Calculations on hexagonal AuLuO2 in P63/mmc with mBEEF yield a cell volume (8 atoms) of 126.7 Å³ and a volume per atom of 15.83 Å³.
With OFR2, we obtain for cubic Ga4Co3Mn in Im-3m a cell volume (16 atoms) of 186.6 Å³.
With DFT (r2SCAN), we obtain for rhombohedral Ni12TbB6 in R-3m a cell volume (hexagonal axes, Z = 3) of 562.0 Å³.
Calculations on tetragonal EuB2S4 in I422 with r2SCAN+rVV10 yield a cell volume of 260.3 Å³ and a number of formula units Z of 2.
Calculations on Li2In2S3Se in C2 with PET-OMat-S+D3(BJ) (machine-learned potential) yield a cell volume (16 atoms) of 367.1 Å³ and a volume per atom of 22.94 Å³.
With DFT (r2SCAN), we obtain for triclinic Mn5Na5P4N in P-1 a cell volume (Z = 2) of 544.5 Å³.
Calculations on Mg3ZnO4 in P4/mmm with DFT (PBEsol) yield a cell volume of 75.64 Å³ and a number of formula units Z of 1.
With r2SCAN+rVV10, we obtain for monoclinic ZrMnSe4 in P2/m a cell volume of 140.2 Å³ and a number of formula units Z of 1.
With DFT (r2SCAN), we obtain for orthorhombic GaZr2Si in Amm2 a cell volume of 147.5 Å³ and a number of atoms in the cell of 8.
Calculations on triclinic gallium(III) chloride in P-1 with SevenNet-0+D3(BJ) (machine-learned potential) yield a cell volume (8 atoms) of 240.0 Å³.
With DFT (r2SCAN), we obtain for orthorhombic ZrScSiGeAs2 in Pmm2 a cell volume (Z = 1) of 112.0 Å³.
Calculations on triclinic WVLi2O4 in P-1 with DFT (PBEsol) yield a cell volume (Z = 1) of 68.41 Å³.
With r2SCAN+rVV10, we obtain for MgNi2Bi in Cmcm a cell volume of 283.4 Å³, a number of formula units Z of 4 and a volume per atom of 17.71 Å³.
With r2SCAN+U, we obtain for orthorhombic NiAgCs2F6 in Cmmm a cell volume (20 atoms) of 325.6 Å³.
With PET-OMAD-S (machine-learned potential), we obtain for orthorhombic Mg6S5Se in C222 a cell volume (24 atoms) of 554.7 Å³.
With DFT (r2SCAN), we obtain for orthorhombic AlPt4Fe3 in Pmmm a cell volume of 112.2 Å³ and a number of atoms in the cell of 8.
Calculations on InGa2AlP4 in I-4 with DFT (r2SCAN) yield a cell volume (16 atoms) of 344.6 Å³.
Calculations on monoclinic Fe3Mn4Zr2C3 in C2/c with DFT (r2SCAN) yield a cell volume (Z = 4) of 569.8 Å³.
Calculations on monoclinic In2Ag2GeO6 in C2/m with hybrid DFT (HSE06) yield a cell volume of 322.9 Å³ and a number of atoms in the cell of 22.
Calculations on CsYCu2P2 in P-3m1 with DFT (r2SCAN) yield a cell volume (6 atoms) of 131.2 Å³ and a volume per atom of 21.87 Å³.
With DFT-LDA, we obtain for tetragonal Cu4BP in P4/mmm a cell volume of 68.66 Å³ and a number of atoms in the cell of 6.
With DFT-LDA, we obtain for tetragonal Al4Ni2CoTa in P4/mmm a cell volume (Z = 1) of 100.7 Å³.
Calculations on Re3Co5 in Pmm2 with MACE-MPA-0 (machine-learned potential) yield a cell volume (8 atoms) of 99.66 Å³.
Calculations on orthorhombic Li3PdIr2 in Cmmm with SevenNet-0 (machine-learned potential) yield a cell volume (Z = 2) of 157.7 Å³.